Formula  Symmetry  Functional  Volume [Å³/atom]
V2CH  P-3m1, No. 164  r2SCAN meta-GGA  8.3
PdNa2As2  Cmcm, No. 63  r2SCAN meta-GGA  22.8